According to r²SCAN, Ca2Cu4AgGe3 (P-4m2) has a resistivity × MFP, worst axis of 23.0 ×10⁻¹⁶ Ω m².